formula & space group & case & method & result \\
\hline
rhombohedral sodium lanthanum scandium selenide (Na$_{4}$LaSc$_{3}$Se$_{8}$) & No. 166 & - & r2SCAN & n-type DOS effective mass 1.5 m₀; conduction-band effective DOS at 300 K 4.6e+19 cm^-3; energy offset of the second conduction band from the first 0.00 eV; hole effective mass 0.77 m₀; m*$_{DOS}$,h 1.7 m₀; valence-band effective DOS at 300 K 5.4e+19 cm^-3 \\
orthorhombic Y$_{3}$PSe$_{2}$ & No. 71 & - & r2SCAN & g(E$_{F}$) 0.36 per eV per atom \\
orthorhombic SiP & Cmc21 & S on P's site, site 4a at 0 0.0 0.64, in the growth that favours it most & r²SCAN+rVV10 with HSE06 band edges & formation energy for E$_{F}$ in the middle of the band gap 0.97 eV \\
rhombohedral TlAgMnSnI$_{6}$ & No. 146 & - & HSE06 & a-axis lattice constant 8.003 Å; unit-cell edge length c 20.92 Å; calculated density 5.355 g/cc; avg. NN distance r$_{NN}$ 3.017 Å \\